Calculated properties

Crystal & Space group & Theory & Remark & Total spin moment [μB per formula unit] \\
\hline
HfMoN₃ & Cmcm, #63 & r²SCAN & - & 0.00 \\
V₇O₈ & I4̄2m, #121 & r²SCAN & - & 0.00 \\
ScRhZnSn & F4̄3m, #216 & r²SCAN & - & 0.00 \\
cubic BaF2 & Fm-3m & r²SCAN+rVV10 & - & 0.00 \\
NbCrMnGaC₂ & P6̄m2, #187 & r²SCAN & - & 0.00 \\
Be5PdTe6 & P42/mmc & r²SCAN & - & 0.00 \\
Ca₂Cu₅N₃ & P4/mmm, #123 & r²SCAN & - & 0.00 \\
Nb₆MnFe & I4/mmm, #139 & r²SCAN & - & 0.00 \\
NaCl-type plutonium monoselenide & - & rMS-RPBEl & another spin order may be lower & 5.85 \\
CaMg₆Gd & P6̄m2, #187 & HSE06 & another spin order may be lower & 8.23 \\
Ni₇Sc₂O₁₀ & P1̄, #2 & r²SCAN+U & - & 0.00 \\
yttrium fluoride (YF₃) & Pm3̄m, #221 & r²SCAN+rVV10 & - & 0.00 \\
K2H2TeO5 & P-1 & PBEsol & - & 0.00 \\
FePtNiCu & I4̄m2, #119 & WC & - & 3.98 \\
CoFePdNi₅ & P4/mmm, #123 & AM05 & another spin order may be lower & 8.21 \\
Be₂SnSiAs₄ & I4̄, #82 & r²SCAN & - & 0.00 \\